DFT results

ordered Cu2Zn0.5Cd0.5GeTe4 (C2) was studied in r2SCAN, where its unit cell volume (32 atoms) equals 891.0 Å³ and its volume per atom equals 27.84 Å³.

Hg4Se3Te (Amm2) was studied in r2SCAN, where its unit cell volume equals 496.2 Å³, its number of formula units Z equals 2 and its volume per atom equals 31.01 Å³.

Within SevenNet-0 (machine-learned potential), FeAl3 (P42/mnm) is found to have a unit cell volume of 249.3 Å³, a number of formula units Z of 4 and a volume per atom of 15.58 Å³.

Within SevenNet-l3i5 (machine-learned potential), CsCu5Se3 (Pmma) is found to have a unit cell volume of 376.2 Å³ and a number of formula units Z of 2.

CsCl-type HoRh was studied in PBE, where its unit cell volume (2 atoms) equals 39.64 Å³.

Bi2S2Se (C2/m) was studied in PET-OMAD-S+D3(BJ) (machine-learned potential), where its unit cell volume equals 248.6 Å³ and its number of atoms in the cell equals 10.

Pd2CuAl (P4/mmm) was studied in r2SCAN, where its unit cell volume (4 atoms) equals 54.32 Å³.

TaCu2Al (P4/mmm) was studied in r2SCAN, where its unit cell volume equals 54.98 Å³ and its number of formula units Z equals 1.

Within GFN1-xTB (tight binding), h-BN is found to have a unit cell volume of 36.76 Å³ and a number of formula units Z of 2.

Within r2SCAN+rVV10, SrCaGe (Pnma) is found to have a unit cell volume of 361.4 Å³ and a number of formula units Z of 4.

SrPdH6 (R-3m) was studied in PBEsol, where its unit cell volume (hexagonal axes, 24 atoms) equals 236.9 Å³.

Within rSCAN, rock salt SnSe is found to have a unit cell volume of 216.9 Å³, a number of formula units Z of 4 and a volume per atom of 27.12 Å³.

Within r2SCAN, LaCo2Ni3 (Pmma) is found to have a unit cell volume of 172.6 Å³, a number of atoms in the cell of 12 and a volume per atom of 14.38 Å³.

Within PBEsol, BaFe2Se4 (I4/m) (remark: not the ground state; doubtful) is found to have a unit cell volume of 306.6 Å³ and a number of formula units Z of 2.

Au2Ag7Ga2 (C2/m) was studied in PET-OMAD-S (machine-learned potential), where its unit cell volume equals 370.5 Å³, its number of formula units Z equals 2 and its volume per atom equals 16.84 Å³.

Fe2PtB2 (P4/mbm) was studied in PBEsol, where its unit cell volume (Z = 2) equals 95.32 Å³.